{"compound": "trigonal ScGe3As5", "space_group": "No. 156", "method": "r2SCAN+rVV10", "net magnetic moment [μB/formula unit]": 0.00}